First-principles data

Within DFT-LDA, monoclinic Cd₂HgSe₃ [Cm, monoclinic] is found to have a volume of 27.7 Å³/atom. Within BEEF-vdW, Pd2Cd [C2/m] is found to have a volume of 17.3 Å³/atom.